DFT results

## amorphous In70Hf30 oxide
r2SCAN+rVV10 results
remark: a learned potential made the glass
harmonic specific heat at 100 K: 0.148 J/(g K)
harmonic specific heat at 150 K: 0.213 J/(g K)
harmonic specific heat at 200 K: 0.263 J/(g K)
harmonic specific heat at 250 K: 0.299 J/(g K)
harmonic specific heat at 300 K: 0.325 J/(g K)
harmonic specific heat at 400 K: 0.357 J/(g K)

## CHf2N4 [P-3m1], aluminum on the hafnium site
r2SCAN with HSE06 band edges results
unpaired-electron count n_unp at a net charge of +1: 0.00
unpaired-electron count n_unp at a net charge of 0: 1
unpaired-electron count n_unp at a net charge of -1: 0.00

## CK16S16Se8Si7 [Cm]
r2SCAN+rVV10 results
volume: 28 Å^3/atom

## Fe4P12Tb [Im-3], (100) surface, outermost layer 4 P, subsurface 4 Fe
DFT-r2SCAN results
E_vac − EF: 4.9 eV